First-principles data

formula & symmetry & system & functional & remark & result \\
\hline
Y$_4$SbTe$_3$ & Pm-3m & start: r²SCAN & G₀W₀@r2SCAN & - & excited-electron lifetime at 2 eV from one-shot GW 3.3 fs; hot-electron inelastic mean free path at 2 eV calculated with G0W0 1.1 nm; τ$_h$ at 2 eV (G₀W₀) 11.4 fs; G0W0 hole inelastic mean free path at 2 eV 4.6 nm; hot-electron inelastic mean free path at 5 eV calculated with G0W0 0.7 nm \\
IrLiS$_2$ & P-3m1 & - & PET-OMat-S (machine-learned potential) & - & bulk modulus B$_0$ 76 GPa \\
C$_8$H$_8$Br$_2$ & P2$_1$/c & - & r2SCAN+rVV10 & - & maximum phonon wavenumber 3174 1/cm; average phonon frequency 1104 1/cm; T$_D$ derived from the average phonon frequency 2118 K; max. phononic bandgap width 1398 1/cm; zero-point vibrational energy 205.3 meV atom⁻¹; specific heat at constant volume at 298 K 0.685 kJ/(kg K) \\
ordered Hg$_{0.2}$Cd$_{0.8}$Te & R3m & - & r2SCAN and r2SCAN+rVV10 & - & total (electronic + ionic) dielectric constant 12 \\
NaK$_3$N$_4$Cl$_2$ & Cm & - & DFT-r2SCAN & - & density of states within about 0.2 eV of the Fermi energy 0.524 states/eV per atom \\
Cu2Ti3O8 & C2/m & - & DFT-r2SCAN & - & E(VB) − E(VB−1) in the spin channel of the valence-band maximum 0.21 eV \\
1L WSe$_2$/Ca$_2$N & - & - & r2SCAN+rVV10 & - & unrelaxed separation energy per unit area 1.38 J/m²; interfacial spacing 2.69 angstrom; contact work function 3.58 eV; vacuum-level shift ΔE$_{vac}$ upon sheet adsorption 0.650 eV \\
AlGePo & R-3m & - & r2SCAN+rVV10 & - & shear elastic modulus 19 GPa; Young's modulus 48 GPa \\
amorphous Si70B15La15 oxide & - & - & r2SCAN+rVV10 & a learned potential made the glass & electronic dielectric constant ε$_{el}$ 2.49; static permittivity ε$_s$ 6.07 \\
PtRu$_5$CoW$_5$ & Imm2 & - & SevenNet-l3i5 (machine-learned potential) & - & V/N 15 Å3/atom \\
HfO2 & - & In migration by the vacancy mechanism, monoclinic, on Hf's site, paired with a vacancy of Hf, charge -5 & DFT-HSE06 & The guest and the vacancy have formal charges of one sign, so they may repel, and be kept together only by the definition; this method missed its lab check & E$_m$ along [0 0 1] 2.96 eV \\
FeMoLu & Imma & - & PBEsol+DMFT & - & largest lasting magnetic moment of any d shell in the paramagnetic regime 0.739 Bohr magnetons; maximum instantaneous local moment of a d shell 1.966 Bohr magnetons; quasiparticle mass renormalisation 1.715 \\
Rh$_2$ZrMg & P6$_3$/mmc & - & DFT-r2SCAN & - & V/N 17 Å3/atom \\
Sn$_5$SrSe$_6$ & C2/m & - & r2SCAN+rVV10 shifted to the HSE06 gap & - & refractive index in the long-wavelength limit 4.63; ε$_∞$ 21.4; refractive index n (λ = 589 nm) 4.75; zero-frequency electronic birefringence Δn(0) 0.213; 589 nm birefringence 0.517; optical absorption edge at 1 μm⁻¹ (direct transitions only) 0.67 eV \\
InLiSiO$_4$ olivine & - & - & DFT-HSE06 & - & ε$_∞$ 3.04; refraction index 1.74; optical birefringence 0.030; normal-incidence reflectance below the band gap 0.073; electronic polarizability volume 7.46 Å³ per formula unit \\
NpGaSrO$_6$ & P-31c & - & r2SCAN shifted to the HSE06 gap & - & refractive index in the long-wavelength limit 2.04; ε$_∞$ 4.16; refractive index n (λ = 589 nm) 2.12; zero-frequency electronic birefringence Δn(0) 0.137; 589 nm birefringence 0.161; Abbe's number 16 \\